We ran r²SCAN on Cs2Sr2TiNb2O10 (space group Fmm2) and found that its conventional cell volume is 1025 Å³ and its number of atoms in the cell is 68.
We ran r²SCAN+SOC on MgLa₂ (space group P4/mmm, No. 123) and found that its unit cell volume is 201.5 Å³ and its number of formula units Z is 2.
We ran PBE+D3 on ordered In₀.₂₅Ga₀.₇₅As₀.₅Sb₀.₅ (space group Cmm2, No. 35) and found that its unit-cell volume (16 atoms) is 448.1 Å³.
When SmCoB (space group P4/nmm) is calculated with r²SCAN, the volume of the conventional unit cell is 99.60 Å³, the number of atoms in the cell is 6 and the volume per atom is 16.60 Å³.
We ran r²SCAN on MnOs₃ (space group P6₃/mmc, No. 194) and found that its unit cell volume is 108.6 Å³ and its number of formula units Z is 2.
When B2 TaW is calculated with GGA-PBE, the unit-cell volume (Z = 1) is 34.08 Å³.
We ran SevenNet-l3i5 (machine-learned potential) on Ti₆CoPd (space group I4/mmm, No. 139) (remark: doubtful: it relaxed to a cell whose proportions differ from the given one's by over 8%) and found that its unit cell volume is 250.1 Å³, its number of formula units Z is 2 and its volume per atom is 15.63 Å³.
We ran r²SCAN on Ra3ScRhO6 (space group C2/m) and found that its volume of the unit cell is 763.0 Å³, its number of atoms in the cell is 44 and its volume per atom is 17.34 Å³.
We ran GGA-PBEsol on MoSe₃ (space group P6₃22, No. 182) and found that its unit cell volume (8 atoms) is 179.3 Å³.
When ordered ReSe₀.₅S₁.₅ (space group P1̄, No. 2) is calculated with r²SCAN, the cell volume V (12 atoms) is 242.3 Å³.
When La₂CoSiGe (space group Cm, No. 8) is calculated with r²SCAN, the unit cell volume is 455.0 Å³ and the number of atoms in the cell is 20.
When Sr₂NbWO₆ (space group P4/m, No. 83) is calculated with GGA-PBEsol, the unit cell volume is 127.2 Å³ and the number of formula units Z is 1.
When Mg₃Te₂Se (space group Cmc2₁, No. 36) is calculated with r²SCAN+rVV10, the conventional cell volume (Z = 4) is 737.0 Å³.
When Mg₈Sn₈Sb₁₅O (space group C2, No. 5) is calculated with HSEsol, the cell volume V is 2047 Å³, the number of atoms in the cell is 64 and the volume per atom is 31.99 Å³.
We ran r²SCAN+rVV10 on Cs₂KZrOH₅ (space group I4mm, No. 107) and found that its unit cell volume (20 atoms) is 402.8 Å³ and its volume per atom is 20.14 Å³.
We ran r²SCAN on Zr₆Hg₆C₅ (space group P3̄m1, No. 164) and found that its cell volume (Z = 1) is 296.5 Å³.
When α-Sn is calculated with GGA-PBEsol, the cell volume (8 atoms) is 279.7 Å³.
When WCrPt₂ (space group Cmmm, No. 65) is calculated with rSCAN (remark: not the ground state), the unit cell volume (8 atoms) is 119.7 Å³ and the volume per atom is 14.96 Å³.
We ran HSEsol on Sr₂MnO₃ (space group Immm, No. 71) and found that its unit cell volume is 170.0 Å³ and its number of atoms in the cell is 12.
We ran GGA-PBE on LaGeSi (space group Cmcm, No. 63) and found that its volume of the unit cell is 291.7 Å³, its number of atoms in the cell is 12 and its volume per atom is 24.31 Å³.
When HfTi₂Pt₄As₄ (space group I4̄2m, No. 121) is calculated with PET-MAD-S 1.6 (machine-learned potential), the unit cell volume (22 atoms) is 434.6 Å³ and the volume per atom is 19.76 Å³.
We ran MACE-MPA-0 (machine-learned potential) on Au₇Cu₂In₂ (space group C2/m, No. 12) and found that its unit cell volume is 416.0 Å³ and its number of atoms in the cell is 22.
We ran r²SCAN on Na₂MgGeO₄ (space group Pc, No. 7) and found that its unit-cell volume is 213.4 Å³, its number of atoms in the cell is 16 and its volume per atom is 13.34 Å³.
We ran SevenNet-0 (machine-learned potential) on Sc₂Cu₆Ge (space group C2/m, No. 12) (remark: doubtful: it relaxed to a cell whose proportions differ from the given one's by over 8%) and found that its unit cell volume (Z = 2) is 263.1 Å³.
We ran rev-vdW-DF2 on BaZrS₃ (space group C2/m, No. 12) and found that its unit-cell volume is 514.1 Å³ and its number of atoms in the cell is 20.
When Zr₂Sn₂FeCo (space group P42₁2, No. 90) is calculated with PET-OMat-S (machine-learned potential), the cell volume V is 217.9 Å³, the number of atoms in the cell is 12 and the volume per atom is 18.16 Å³.
We ran HISS on SrCu₂SiS₄ (space group I4̄2m, No. 121) and found that its conventional cell volume is 318.5 Å³, its number of formula units Z is 2 and its volume per atom is 19.91 Å³.
When La₂InGe (space group Amm2, No. 38) is calculated with MACE-MPA-0 (machine-learned potential), the cell volume V (Z = 2) is 238.6 Å³.
We ran MACE-MPA-0 (machine-learned potential) on Mo4CoPt2Ni (space group Amm2) and found that its conventional cell volume is 227.6 Å³ and its number of formula units Z is 2.
When FeB-type LaSi is calculated with GGA-PBEsol, the unit cell volume (Z = 4) is 198.0 Å³.
We ran PET-OMat-S (machine-learned potential) on CoPtPd₂ (space group I4̄m2, No. 119) and found that its cell volume V (8 atoms) is 115.5 Å³.
When PtCuS₂ (space group Pmna, No. 53) is calculated with PET-OMAD-S (machine-learned potential), the volume of the conventional unit cell is 141.7 Å³ and the number of formula units Z is 2.